Simulation summary

Cu2Ag2O3 (space group I4_1/amd, #141) was studied in SevenNet-l3i5 (machine-learned potential), where its unit-cell volume equals 385.9 Å³ and its number of atoms in the cell equals 28. scheelite-type MoCaO4 (space group I4_1/a, #88) was studied in r2SCAN meta-GGA, where its unit-cell volume (Z = 4) equals 311.0 Å³. Within r²SCAN+U+rVV10, Mo2Cs3Br9 (space group R3m, #160) is found to have a unit-cell volume (hexagonal axes) of 1405 Å³ and a number of atoms in the cell of 42. Within r2SCAN meta-GGA, Cs2ScInTe4 (space group C2) is found to have a unit-cell volume (16 atoms) of 722.4 Å³.